Calculated properties

We ran HSE06@PBE on Zn3S2Se in P3m1 (+3.6% biaxial strain in the (0001) plane, other dimensions held) and found that its computed smallest direct gap is 2.326 eV.

When K3BrO in Pm-3m is calculated with HSE06@PBE, the computed smallest direct gap is 2.437 eV.

When AlB2N2P in I-4m2 is calculated with HSE06@PBE, the computed smallest direct gap is 2.172 eV.

We ran HSE06@PBE on zinc-blende ZnSe in F-43m (at 3 GPa) and found that its computed smallest direct gap is 2.600 eV. When ZnSe (F-43m) at ambient pressure is measured, the band gap is 2.69 eV (bulk, UV-Vis absorption).

We ran PBE on PbBrCl in P4/nmm and found that its computed smallest direct gap is 2.825 eV.

We ran PBEsol on Al4PAs3 in Pmm2 and found that its computed smallest direct gap is 1.296 eV.

When rock-salt NaCl in Fm-3m is calculated with HSE06, the computed smallest direct gap is 6.609 eV. As measured, NaCl (Fm-3m) has a band gap of 8.75 eV.

When α-Li2O (+1.2% biaxial strain in the (111) plane) is calculated with GW (G0W0 from PBEsol), the computed smallest direct gap is 7.669 eV.